compound & symmetry & system & method & remark & result \\
\hline
Sn₂Nb₂O₇ & C2/m, No. 12 & holes & HSE06+SOC & - & Seebeck coefficient S at T = 900 K and doping concentration 1e+18 cm⁻³ 653 μV K⁻¹; Seebeck coefficient S at T = 900 K and doping concentration 1e+19 cm⁻³ 455 μV K⁻¹; Seebeck coefficient S at T = 900 K and doping concentration 1e+20 cm⁻³ 262 μV K⁻¹; Seebeck coefficient S at T = 900 K and doping concentration 1e+21 cm⁻³ 103 μV K⁻¹ \\
Ag₂SnSeS₂ & Cmc2₁, No. 36 & electron transport & HSE06+SOC & - & Seebeck coefficient S at T = 900 K and doping concentration 1e+18 cm⁻³ -400 μV K⁻¹; Seebeck coefficient S at T = 900 K and doping concentration 1e+19 cm⁻³ -214 μV K⁻¹; Seebeck coefficient S at T = 900 K and doping concentration 1e+20 cm⁻³ -79 μV K⁻¹ \\
As₂Te₂Se & R3̄m, No. 166 & holes & HSE06+SOC & - & Seebeck coefficient S at T = 900 K and doping concentration 1e+19 cm⁻³ 460 μV K⁻¹; Seebeck coefficient S at T = 900 K and doping concentration 1e+20 cm⁻³ 309 μV K⁻¹; Seebeck coefficient S at T = 900 K and doping concentration 1e+21 cm⁻³ 138 μV K⁻¹ \\
Ruddlesden–Popper Sr3Ti2O7 & I4/mmm & electrons & HSE06+SOC & - & Seebeck coefficient S at T = 900 K and doping concentration 1e+18 cm⁻³ -643 μV K⁻¹; Seebeck coefficient S at T = 900 K and doping concentration 1e+19 cm⁻³ -445 μV K⁻¹; Seebeck coefficient S at T = 900 K and doping concentration 1e+20 cm⁻³ -249 μV K⁻¹; Seebeck coefficient S at T = 900 K and doping concentration 1e+21 cm⁻³ -76 μV K⁻¹ \\
Ba₂ZnSb₂ & Ibam, No. 72 & holes & HSE06+SOC & - & Seebeck coefficient S at T = 900 K and doping concentration 1e+18 cm⁻³ 140 μV K⁻¹; Seebeck coefficient S at T = 900 K and doping concentration 1e+19 cm⁻³ 362 μV K⁻¹; Seebeck coefficient S at T = 900 K and doping concentration 1e+20 cm⁻³ 236 μV K⁻¹; Seebeck coefficient S at T = 900 K and doping concentration 1e+21 cm⁻³ 93 μV K⁻¹ \\
Y₃Au₃Sb₄ & I4̄3d, No. 220 & holes & r²SCAN+SOC & The undoped crystal's own electrons and holes change the coefficient by 10 μV/K or more up to 10¹⁸ per cm³ at 600 K and up to 10¹⁹ at 900 K, and the second set's often at heavier doping and lower temperature too. Those values, of which some even have their sign reversed, hang on the gap, and on giving electrons and holes the same relaxation time. r2SCAN usually makes a gap too narrow. HSE06 gives these bands a gap of 0.86 eV & Seebeck coefficient S at T = 900 K and doping concentration 1e+18 cm⁻³ -250 μV K⁻¹; Seebeck coefficient S at T = 900 K and doping concentration 1e+19 cm⁻³ 251 μV K⁻¹; Seebeck coefficient S at T = 900 K and doping concentration 1e+20 cm⁻³ 347 μV K⁻¹; Seebeck coefficient S at T = 900 K and doping concentration 1e+21 cm⁻³ 153 μV K⁻¹ \\
CuGa₅S₈ & P4̄2m, No. 111 & holes & r²SCAN+SOC & - & Seebeck coefficient S at T = 900 K and doping concentration 1e+18 cm⁻³ 772 μV K⁻¹; Seebeck coefficient S at T = 900 K and doping concentration 1e+19 cm⁻³ 584 μV K⁻¹; Seebeck coefficient S at T = 900 K and doping concentration 1e+20 cm⁻³ 385 μV K⁻¹; Seebeck coefficient S at T = 900 K and doping concentration 1e+21 cm⁻³ 185 μV K⁻¹ \\
SrNb₂O₆ & C2/m, No. 12 & electron transport & r²SCAN+SOC & - & Seebeck coefficient S at T = 900 K and doping concentration 1e+18 cm⁻³ -730 μV K⁻¹; Seebeck coefficient S at T = 900 K and doping concentration 1e+19 cm⁻³ -532 μV K⁻¹; Seebeck coefficient S at T = 900 K and doping concentration 1e+20 cm⁻³ -336 μV K⁻¹; Seebeck coefficient S at T = 900 K and doping concentration 1e+21 cm⁻³ -160 μV K⁻¹ \\
GaAl₃N₄ & Cm, No. 8 & holes & HSE06+SOC & - & Seebeck coefficient S at T = 900 K and doping concentration 1e+18 cm⁻³ 784 μV K⁻¹; Seebeck coefficient S at T = 900 K and doping concentration 1e+19 cm⁻³ 586 μV K⁻¹; Seebeck coefficient S at T = 900 K and doping concentration 1e+20 cm⁻³ 391 μV K⁻¹; Seebeck coefficient S at T = 900 K and doping concentration 1e+21 cm⁻³ 213 μV K⁻¹ \\
Tl₃TaS₄ & I4̄3m, No. 217 & holes & r²SCAN+SOC & - & Seebeck coefficient S at T = 900 K and doping concentration 1e+18 cm⁻³ 797 μV K⁻¹; Seebeck coefficient S at T = 900 K and doping concentration 1e+19 cm⁻³ 599 μV K⁻¹; Seebeck coefficient S at T = 900 K and doping concentration 1e+20 cm⁻³ 401 μV K⁻¹; Seebeck coefficient S at T = 900 K and doping concentration 1e+21 cm⁻³ 206 μV K⁻¹ \\
orthorhombic perovskite SrZrO₃ & Pnma, No. 62 & electron transport & r²SCAN+SOC & - & Seebeck coefficient S at T = 900 K and doping concentration 1e+18 cm⁻³ -723 μV K⁻¹; Seebeck coefficient S at T = 900 K and doping concentration 1e+19 cm⁻³ -525 μV K⁻¹; Seebeck coefficient S at T = 900 K and doping concentration 1e+20 cm⁻³ -331 μV K⁻¹; Seebeck coefficient S at T = 900 K and doping concentration 1e+21 cm⁻³ -158 μV K⁻¹ \\
Sr₄Bi₂O & I4mm, No. 107 & holes & r²SCAN+SOC & The undoped crystal's own electrons and holes change the coefficient by 10 μV/K or more up to 10¹⁸ per cm³ at 900 K, and the second set's often at heavier doping and lower temperature too. Those values hang on the gap, and on giving electrons and holes the same relaxation time. r2SCAN usually makes a gap too narrow. HSE06 gives these bands a gap of 0.88 eV & Seebeck coefficient S at T = 900 K and doping concentration 1e+18 cm⁻³ 453 μV K⁻¹; Seebeck coefficient S at T = 900 K and doping concentration 1e+19 cm⁻³ 366 μV K⁻¹; Seebeck coefficient S at T = 900 K and doping concentration 1e+20 cm⁻³ 184 μV K⁻¹; Seebeck coefficient S at T = 900 K and doping concentration 1e+21 cm⁻³ 51 μV K⁻¹ \\
Na₂U₂SiO₈F₂ & I4₁/amd, No. 141 & electron transport & HSE06+SOC & The electrons are so heavy that they may hop rather than move in bands, which the calculation assumes & Seebeck coefficient S at T = 900 K and doping concentration 1e+18 cm⁻³ -855 μV K⁻¹; Seebeck coefficient S at T = 900 K and doping concentration 1e+19 cm⁻³ -657 μV K⁻¹; Seebeck coefficient S at T = 900 K and doping concentration 1e+20 cm⁻³ -458 μV K⁻¹; Seebeck coefficient S at T = 900 K and doping concentration 1e+21 cm⁻³ -257 μV K⁻¹ \\
CdMoTeO6 & P-421m & electrons & r²SCAN+SOC & - & Seebeck coefficient S at T = 900 K and doping concentration 1e+18 cm⁻³ -799 μV K⁻¹; Seebeck coefficient S at T = 900 K and doping concentration 1e+19 cm⁻³ -600 μV K⁻¹; Seebeck coefficient S at T = 900 K and doping concentration 1e+20 cm⁻³ -402 μV K⁻¹; Seebeck coefficient S at T = 900 K and doping concentration 1e+21 cm⁻³ -203 μV K⁻¹ \\
YbAuSb & P6₃mc, No. 186 & electron transport & r²SCAN+SOC & The undoped crystal's own electrons and holes change the coefficient by 10 μV/K or more up to 10²¹ per cm³ at 300 K, up to 10²¹ at 600 K and up to 10²¹ at 900 K, and the second set's often at heavier doping and lower temperature too. Those values hang on the overlap, and on giving electrons and holes the same relaxation time. r2SCAN can close a real gap & Seebeck coefficient S at T = 900 K and doping concentration 1e+18 cm⁻³ -106 μV K⁻¹; Seebeck coefficient S at T = 900 K and doping concentration 1e+19 cm⁻³ -106 μV K⁻¹; Seebeck coefficient S at T = 900 K and doping concentration 1e+20 cm⁻³ -106 μV K⁻¹; Seebeck coefficient S at T = 900 K and doping concentration 1e+21 cm⁻³ -96 μV K⁻¹ \\
rock-salt PbSe & Fm-3m & electrons & HSE06+SOC & - & Seebeck coefficient S at T = 900 K and doping concentration 1e+18 cm⁻³ -24 μV K⁻¹; Seebeck coefficient S at T = 900 K and doping concentration 1e+19 cm⁻³ -145 μV K⁻¹; Seebeck coefficient S at T = 900 K and doping concentration 1e+20 cm⁻³ -137 μV K⁻¹ \\